Simulation summary

| crystal | space group | method | result |
|---|---|---|---|
| ZrCoBi | F-43m | r2SCAN | unit-cell volume 236.5 Å³; number of atoms in the cell 12 |
| NiSi2 (nickel disilicide) | I4/mcm | PBEsol | unit-cell volume (Z = 4) 146.1 Å³; volume per atom 12.18 Å³ |
| Ta3CoNi2Si3 | P3m1 | PBEsol | unit-cell volume 133.3 Å³; number of atoms in the cell 9 |
| Ti5TaFe6 | Immm | SevenNet-l3i5 (machine-learned potential) | unit-cell volume 315.6 Å³; number of atoms in the cell 24 |